Simulation summary

Compound & Space group & Functional & Result \\
\hline
LaCoH$_5$ & Immm & r2SCAN & unit-cell volume 125.4 Å³; number of atoms in the cell 14 \\
Zn4Te3O & P-43m & PBEsol & unit-cell volume 184.4 Å³; number of atoms in the cell 8; volume per atom 23.05 Å³ \\
Co$_2$HfTe$_3$ & P2$_1$/m & r2SCAN+rVV10 & unit-cell volume (Z = 2) 293.2 Å³; volume per atom 24.43 Å³ \\
Bi2IrI3 & C2/m & r2SCAN+rVV10 & unit-cell volume 810.0 Å³; number of atoms in the cell 24 \\
MgBeH$_4$ & I4$_1$/amd & r2SCAN+rVV10 & unit-cell volume (Z = 4) 194.6 Å³ \\
TiSiO$_4$ & F$\bar{4}$3m & WC & unit-cell volume (24 atoms) 492.2 Å³ \\
MoSi2C3 & P3m1 & TPSS & unit-cell volume (Z = 1) 67.29 Å³ \\
In & I4$_1$/amd & revTPSS & unit-cell volume (4 atoms) 105.4 Å³ \\
Mo2Co & I4/mcm & EAM (force field) & unit-cell volume 171.8 Å³; number of formula units Z 4; volume per atom 14.32 Å³ \\
LaCd$_2$HgSi & I4mm & r2SCAN+SOC & unit-cell volume (Z = 2) 232.5 Å³ \\
Nb$_2$C & P$\bar{3}$m1 & SevenNet-0 (machine-learned potential) & unit-cell volume (3 atoms) 42.97 Å³ \\
Li3CeTe3 & R-3 & r2SCAN+rVV10 & unit-cell volume (hexagonal axes) 1218 Å³; number of atoms in the cell 42 \\
FeCoMnNi & Pmmm & PBEsol & unit-cell volume 41.47 Å³; number of atoms in the cell 4 \\
Cs$_3$KPb$_4$ & Cmcm & r2SCAN & unit-cell volume 1572 Å³; number of formula units Z 4; volume per atom 49.13 Å³ \\
GaAlS$_2$ & P$\bar{6}$m2 & r2SCAN+D3(BJ) & unit-cell volume (8 atoms) 173.0 Å³; volume per atom 21.62 Å³ \\
BSb & F$\bar{4}$3m & PBE+D3 & unit-cell volume 145.2 Å³; number of atoms in the cell 8; volume per atom 18.15 Å³ \\
Li$_4$FeCl$_6$F & F$\bar{4}$3m & r2SCAN+U & unit-cell volume 1034 Å³; number of atoms in the cell 48; volume per atom 21.55 Å³ \\
Cs$_2$PbHfSe$_4$ & P2/m & r2SCAN & unit-cell volume (Z = 1) 258.9 Å³; volume per atom 32.36 Å³ \\
SrCaCu$_4$O$_4$ & I$\bar{4}$m2 & PET-OMAD-S (machine-learned potential) & unit-cell volume 271.4 Å³; number of atoms in the cell 20 \\
PbWS$_3$Se & P3m1 & rev-vdW-DF2 & unit-cell volume (6 atoms) 131.0 Å³ \\
SrZnCdF$_6$ & P312 & MN15 & unit-cell volume 137.2 Å³; number of atoms in the cell 9; volume per atom 15.25 Å³ \\
SrGeNb2O8 & C2/m & mBEEF & unit-cell volume (Z = 2) 368.8 Å³ \\
CsRb$_2$Sn$_3$I$_9$ & P$\bar{3}$m1 & PET-OMAD-S (machine-learned potential) & unit-cell volume 690.7 Å³; number of formula units Z 1 \\
BAlPSb & R3m & r2SCAN & unit-cell volume (hexagonal axes) 234.6 Å³; number of formula units Z 3 \\
BaSn$_2$ & P$\bar{3}$m1 & r2SCAN & unit-cell volume (Z = 1) 107.8 Å³; volume per atom 35.94 Å³ \\
Ba$_4$O$_3$ & R$\bar{3}$m & optB88-vdW & unit-cell volume (hexagonal axes) 543.7 Å³; number of atoms in the cell 21; volume per atom 25.89 Å³ \\
C6H4N2Se & P21/c & rVV10 & unit-cell volume 615.2 Å³; number of atoms in the cell 52 \\
antiperovskite Ni$_2$Fe$_2$N & P4/mmm & MACE-MPA-0 (machine-learned potential) & unit-cell volume (5 atoms) 52.06 Å³ \\
Hf$_2$GaC & P6$_3$/mmc & SevenNet-0 (machine-learned potential) & unit-cell volume (Z = 2) 133.5 Å³ \\
MgGe$_2$HfO$_5$ & P3m1 & r2SCAN+rVV10 & unit-cell volume (Z = 1) 135.0 Å³; volume per atom 15.01 Å³ \\
Nowotny–Juza LiZnAs & - & CHGNet 0.3.0 (machine-learned potential) & unit-cell volume (Z = 4) 213.6 Å³; volume per atom 17.80 Å³ \\
GaAlTeS$_2$ & Cmc2$_1$ & rVV10 & unit-cell volume 473.0 Å³; number of formula units Z 4 \\